DFT results

- Fe-Ga compound Fe₆Ga [R-3m], (02-27) facet: DFT-r2SCAN E_surf 2.32 J m⁻²
- CaLa₂ZrO₆ (calcium lanthanum zirconium oxide) [R-3], (10-14) facet, terminated by 2 O, with LaO beneath: DFT-r2SCAN E_surf 0.97 J m⁻²